Compound & Symmetry & Theory & Plasmonic quality −ε1/ε2 at 633 nm & Sunlight absorbed by an opaque piece [%] & Daylight through a 10 nm film [%] & Width of hyperbolic range [eV] & Mean interband ε2 from 800 to 2500 nm \\
\hline
AsHoS & Pnma, #62 & r²SCAN & 0.10 & 53 & 42 & 0.00 & 26 \\
Sr2Pd2Ge & Fdd2 & r²SCAN & 0.31 & 46 & 36 & 0.00 & 34 \\